normal spinel Mg<sub>2</sub>SnO<sub>4</sub> (Fd-3m, no. 227), at a temperature of 600 K by r2SCAN → phonon frequency below which 50% of the heat is carried 82 cm^-1, phonon frequency below which 90% of the heat is carried 254 cm^-1
CsIn<sub>5</sub>S<sub>8</sub> (C2/m, no. 12), at a temperature of 300 K by r2SCAN → phonon frequency below which 50% of the heat is carried 51 cm^-1, phonon frequency below which 90% of the heat is carried 199 cm^-1